{"formula": "YCrTeO6", "sg": "P-31c", "xc": "r2SCAN", "unit-cell volume [Å³]": 220.7, "number of formula units Z": 2, "volume per atom [Å³]": 12.26}
{"formula": "Ga2NBr", "sg": "P-6m2, #187", "xc": "rVV10", "unit-cell volume (8 atoms) [Å³]": 174.7, "volume per atom [Å³]": 21.84}